Computed values

We ran r2SCAN+rVV10 on Sr5Sn2P6 (Pbam, No. 55) (at 300 kelvin) and found that its cubic forces at classical thermal displacements percent of harmonic is 19, its four phonon percent of heat carrying phonons scattering is 6 and its tunnelling percent of conductivity is 5. We ran r2SCAN on Ca2CuRh3O8 (Cm, No. 8) (at 600 kelvin) and found that its cubic forces at classical thermal displacements percent of harmonic is 23, its four phonon percent of heat carrying phonons scattering is 10 and its tunnelling percent of conductivity is 8. We ran r2SCAN on BaMnSi2S6 (C2/c, No. 15) (at 300 kelvin) and found that its cubic forces at classical thermal displacements percent of harmonic is 18, its four phonon percent of heat carrying phonons scattering is 12 and its tunnelling percent of conductivity is 16. We ran r2SCAN on quartz-type BAsO4 (P3121) (at 600 K) and found that its cubic forces at classical thermal displacements percent of harmonic is 19, its four phonon percent of heat carrying phonons scattering is 23 and its tunnelling percent of conductivity is 13. We ran r2SCAN on RuP3O9 (P-1, No. 2) (at 300 kelvin) and found that its cubic forces at classical thermal displacements percent of harmonic is 13, its four phonon percent of heat carrying phonons scattering is 24 and its tunnelling percent of conductivity is 5. When AgGe2As3 (Cc, No. 9) (at 600 kelvin) is calculated with r2SCAN, the cubic forces at classical thermal displacements percent of harmonic is 26 and the four phonon percent of heat carrying phonons scattering is 21. When Sr3In2P4 (Pnnm, No. 58) (at 300 kelvin) is calculated with r2SCAN+rVV10, the cubic forces at classical thermal displacements percent of harmonic is 19, the four phonon percent of heat carrying phonons scattering is 10 and the tunnelling percent of conductivity is 4. We ran r2SCAN+rVV10 on MgAl2S4 (R-3m, No. 166) (at 300 kelvin) and found that its cubic forces at classical thermal displacements percent of harmonic is 17, its four phonon percent of heat carrying phonons scattering is 6 and its tunnelling percent of conductivity is 1. When YZnPO (R-3m) (at 600 K) is calculated with r2SCAN, the cubic forces at classical thermal displacements percent of harmonic is 25, the four phonon percent of heat carrying phonons scattering is 14 and the tunnelling percent of conductivity is 7. We ran r2SCAN+rVV10 on GaOCl (Pmmn, No. 59) (at 300 kelvin) and found that its cubic forces at classical thermal displacements percent of harmonic is 15, its four phonon percent of heat carrying phonons scattering is 10 and its tunnelling percent of conductivity is 2. When CsRbAuSb (P2_1/m, No. 11) (at 300 kelvin) is calculated with r2SCAN+rVV10, the cubic forces at classical thermal displacements percent of harmonic is 29, the four phonon percent of heat carrying phonons scattering is 14 and the tunnelling percent of conductivity is 16. When CaIr(BO3)2 (R-3, No. 148) (at 600 kelvin) is calculated with r2SCAN, the cubic forces at classical thermal displacements percent of harmonic is 19, the four phonon percent of heat carrying phonons scattering is 8 and the tunnelling percent of conductivity is 7. When GaVF6 (R-3, No. 148) (at 600 kelvin) is calculated with r2SCAN+U, the cubic forces at classical thermal displacements percent of harmonic is 26, the four phonon percent of heat carrying phonons scattering is 14 and the tunnelling percent of conductivity is 14. When stannite Cu2CdSnSe4 (I-42m) (at 300 K) is calculated with r2SCAN, the cubic forces at classical thermal displacements percent of harmonic is 23, the four phonon percent of heat carrying phonons scattering is 22 and the tunnelling percent of conductivity is 2. When YBS3 (P2_1/c, No. 14) (at 300 kelvin) is calculated with r2SCAN, the cubic forces at classical thermal displacements percent of harmonic is 16, the four phonon percent of heat carrying phonons scattering is 5 and the tunnelling percent of conductivity is 9. We ran r2SCAN+U on CoPtF6 (P-31c, No. 163) (at 300 kelvin) and found that its cubic forces at classical thermal displacements percent of harmonic is 17, its four phonon percent of heat carrying phonons scattering is 9 and its tunnelling percent of conductivity is 6. When SiAsSe (Pnna, No. 52) (at 300 kelvin) is calculated with r2SCAN+rVV10, the cubic forces at classical thermal displacements percent of harmonic is 15, the four phonon percent of heat carrying phonons scattering is 9 and the tunnelling percent of conductivity is 2. We ran r2SCAN on NaPr2OsO6 (P21/c) (at 600 K) and found that its cubic forces at classical thermal displacements percent of harmonic is 23, its four phonon percent of heat carrying phonons scattering is 11 and its tunnelling percent of conductivity is 22. We ran r2SCAN on Cu3PSe3S (Cm, No. 8) (at 300 kelvin) and found that its cubic forces at classical thermal displacements percent of harmonic is 23, its four phonon percent of heat carrying phonons scattering is 12 and its tunnelling percent of conductivity is 4. We ran r2SCAN on LiBO2 (I-42d, No. 122) (at 600 kelvin) and found that its cubic forces at classical thermal displacements percent of harmonic is 16, its four phonon percent of heat carrying phonons scattering is 8 and its tunnelling percent of conductivity is 6. When ordered TiGe0.25Si1.75 (P-1, No. 2) (at 600 kelvin) is calculated with r2SCAN, the cubic forces at classical thermal displacements percent of harmonic is 20, the four phonon percent of heat carrying phonons scattering is 10 and the tunnelling percent of conductivity is 12. When perovskite DyFeO3 (at 300 kelvin) is calculated with r2SCAN+U, the cubic forces at classical thermal displacements percent of harmonic is 14, the four phonon percent of heat carrying phonons scattering is 9 and the tunnelling percent of conductivity is 8. We ran r2SCAN on AgGeTeO6 (C2/c) (at 300 K) and found that its cubic forces at classical thermal displacements percent of harmonic is 13, its four phonon percent of heat carrying phonons scattering is 8 and its tunnelling percent of conductivity is 3. When Sr3Mo2N6 (Imm2, No. 44) (at 300 kelvin) is calculated with r2SCAN, the cubic forces at classical thermal displacements percent of harmonic is 14, the four phonon percent of heat carrying phonons scattering is 5 and the tunnelling percent of conductivity is 4. We ran r2SCAN+rVV10 on MnP2S6 (C2, No. 5) (at 600 kelvin) and found that its cubic forces at classical thermal displacements percent of harmonic is 23, its four phonon percent of heat carrying phonons scattering is 10 and its tunnelling percent of conductivity is 3. When Al2Te5 (I4/m, No. 87) (at 600 kelvin) is calculated with r2SCAN+rVV10, the cubic forces at classical thermal displacements percent of harmonic is 25, the four phonon percent of heat carrying phonons scattering is 14 and the tunnelling percent of conductivity is 5. We ran r2SCAN on CuFeS2 (I-42d) (at 300 K) and found that its cubic forces at classical thermal displacements percent of harmonic is 23, its four phonon percent of heat carrying phonons scattering is 20 and its tunnelling percent of conductivity is 1. When huntite (CaMg3(CO3)4) (at 300 kelvin) is calculated with r2SCAN, the cubic forces at classical thermal displacements percent of harmonic is 13. When Dy2Cu(SO4)2(TeO3)2 (P-1, No. 2) (at 300 kelvin) is calculated with r2SCAN, the cubic forces at classical thermal displacements percent of harmonic is 13, the four phonon percent of heat carrying phonons scattering is 15 and the tunnelling percent of conductivity is 12. When MgCN2 (P6_3/mmc, No. 194) (at 300 kelvin) is calculated with r2SCAN, the cubic forces at classical thermal displacements percent of harmonic is 15. When Sr3Al2P4 (Pnnm, No. 58) (at 600 kelvin) is calculated with r2SCAN+rVV10, the cubic forces at classical thermal displacements percent of harmonic is 25, the four phonon percent of heat carrying phonons scattering is 8 and the tunnelling percent of conductivity is 9. When Ba2FeGe2O7 (P-421m) (at 300 K) is calculated with r2SCAN+U, the cubic forces at classical thermal displacements percent of harmonic is 17, the four phonon percent of heat carrying phonons scattering is 18 and the tunnelling percent of conductivity is 27.